First-principles data

Calculations on Sr3PbSe4 (space group Pmmm) with r²SCANh yield a unit-cell volume of 244.0 Å³, a number of atoms in the cell of 8 and a volume per atom of 30.50 Å³.
Calculations on Ag2 Be1 Ge1 O4 (space group I-4) with HSE06 yield a volume of the unit cell (Z = 2) of 189.8 Å³ and a volume per atom of 11.86 Å³.